Q: What does DFT-LDA give for GaAl2BN4 (Pmm2)?
A: The volume of the unit cell (8 atoms) is 73.62 Å³.

Q: What does GGA-PBEsol give for cubic SrNbO3?
A: The conventional cell volume is 64.62 Å³ and the number of atoms in the cell is 5.

Q: What does r²SCAN give for BaS3 (Aea2)?
A: The volume of the conventional unit cell is 456.5 Å³, the number of atoms in the cell is 16 and the volume per atom is 28.53 Å³.

Q: What does r²SCAN give for scandium monosulfide (P6_3/mmc, No. 194)?
A: The unit-cell volume (Z = 2) is 72.12 Å³.